DFT results

formula	symmetry	system	expt.	method	result
SrAg2Al2	I4/mmm, no. 139	-	-	DFT-r2SCAN	density 5.311 g/cm³; mean distance to the nearest neighbour 2.804 Å; lattice constant a 4.694 Å; lattice constant c 10.14 Å; mean distance from the Al site to its 5 nearest neighbours 2.642 Å
beta-MgCl2	P-3m1	-	MgCl2 (R-3m): band gap = 9.2 eV	GW (G0W0 from r2SCAN)	theoretical least direct gap 8.74 eV; quasiparticle weight at valence top 0.82; quasiparticle weight at conduction bottom 0.86
PbMg2SeTe2	P3m1	at 2 GPa	-	DFT-r2SCAN	lattice constant a 4.418 Å; lattice constant c 23.61 Å; density 4.910 g/cm³; mean distance to the nearest neighbour 2.730 Å; mean distance from the Mg site to its 4 nearest neighbours 2.693 Å
BiOS	I4/mmm, no. 139	-	-	r2SCAN+rVV10	distance to the next valence band 0.16 eV